Simulation summary

[r²SCAN] Ti3Ni2Pd (No. 123): 3d orbital population per Ti atom (occupied states) = 2.9, centroid of the occupied Ti 3d PDOS (EF = 0) = -2.12 eV, 3d orbital population per Ni atom (occupied states) = 8.8, centroid of the occupied Ni 3d PDOS (EF = 0) = -2.57 eV, 4d orbital population per Pd atom (occupied states) = 9.2, centroid of the occupied Pd 4d PDOS (EF = 0) = -3.82 eV
[r²SCAN] Cu4NiSe4 (No. 121): 3d orbital population per Cu atom (occupied states) = 9.6, centroid of the occupied Cu 3d PDOS (EF = 0) = -2.66 eV, 3d orbital population per Ni atom (occupied states) = 8.8, centroid of the occupied Ni 3d PDOS (EF = 0) = -1.98 eV, 4p orbital population per Se atom (occupied states) = 4.8, centroid of the occupied Se 4p PDOS (EF = 0) = -3.86 eV
[r2SCAN+rVV10] Rb3Ce2NdS6 (C2/m): 4p orbital population per Rb atom (occupied states) = 6.0, occupied Rb 4p band center relative to the valence band maximum = -11.83 eV, 5d orbital population per Ce atom (occupied states) = 1.7, 4f orbital population per Ce atom (occupied states) = 1.2, occupied Ce 4f band center relative to the valence band maximum = -0.32 eV, 5d orbital population per Nd atom (occupied states) = 1.7
[r²SCAN] Y2Cu2Se (No. 166): 4d orbital population per Y atom (occupied states) = 2.1, centroid of the occupied Y 4d PDOS (EF = 0) = -2.81 eV, 3d orbital population per Cu atom (occupied states) = 9.7, centroid of the occupied Cu 3d PDOS (EF = 0) = -3.42 eV, 4p orbital population per Se atom (occupied states) = 4.7, centroid of the occupied Se 4p PDOS (EF = 0) = -4.46 eV
[r²SCAN] Ba2CaAg (Cmcm): 5p orbital population per Ba atom (occupied states) = 6.0, centroid of the occupied Ba 5p PDOS (EF = 0) = -14.57 eV, 4d orbital population per Ag atom (occupied states) = 9.9, centroid of the occupied Ag 4d PDOS (EF = 0) = -4.92 eV
[r2SCAN+rVV10] C16H15BrN2O2 (No. 9): 2p orbital population per C atom (occupied states) = 2.7, occupied C 2p band center relative to the valence band maximum = -5.55 eV, 1s orbital population per H atom (occupied states) = 0.7, occupied H 1s band center relative to the valence band maximum = -5.90 eV, 2p orbital population per O atom (occupied states) = 4.6, occupied O 2p band center relative to the valence band maximum = -3.85 eV
[r²SCAN] TaVMo3 (No. 63): 5d orbital population per Ta atom (occupied states) = 4.0, centroid of the occupied Ta 5d PDOS (EF = 0) = -2.29 eV, 3d orbital population per V atom (occupied states) = 3.8, centroid of the occupied V 3d PDOS (EF = 0) = -1.65 eV, 4d orbital population per Mo atom (occupied states) = 5.3, centroid of the occupied Mo 4d PDOS (EF = 0) = -2.30 eV
[r²SCAN] PdPt3Al4 (No. 146): 4d orbital population per Pd atom (occupied states) = 9.3, centroid of the occupied Pd 4d PDOS (EF = 0) = -3.76 eV, 5d orbital population per Pt atom (occupied states) = 9.1, centroid of the occupied Pt 5d PDOS (EF = 0) = -4.03 eV, 3p orbital population per Al atom (occupied states) = 2.2, centroid of the occupied Al 3p PDOS (EF = 0) = -4.44 eV
[r²SCAN] TiNi14Ga (No. 123): 4p orbital population per Ga atom (occupied states) = 2.7, centroid of the occupied Ga 4p PDOS (EF = 0) = -4.46 eV
[r2SCAN+U] LiMn(CO3)(SO4) (P21): 3d orbital population per Mn atom (occupied states) = 4.9, occupied Mn 3d band center relative to the valence band maximum = -3.14 eV, 2p orbital population per C atom (occupied states) = 1.4, occupied C 2p band center relative to the valence band maximum = -5.91 eV, 3p orbital population per S atom (occupied states) = 1.2, occupied S 3p band center relative to the valence band maximum = -6.83 eV
[r2SCAN+rVV10] Ag4SbSe4 (C2/m): 4d orbital population per Ag atom (occupied states) = 9.8, centroid of the occupied Ag 4d PDOS (EF = 0) = -4.02 eV, 5s orbital population per Sb atom (occupied states) = 1.8, centroid of the occupied Sb 5s PDOS (EF = 0) = -8.87 eV, 5p orbital population per Sb atom (occupied states) = 2.5, 4p orbital population per Se atom (occupied states) = 4.7
[r²SCAN] Zr4ZnIn (No. 12): 5p orbital population per In atom (occupied states) = 2.5, centroid of the occupied In 5p PDOS (EF = 0) = -2.17 eV